Computed values

Q: What does DFT-r2SCAN give for Er3FeGe3 in Cmcm?
A: The volume of the conventional unit cell is 571.5 Å³ and the number of atoms in the cell is 28.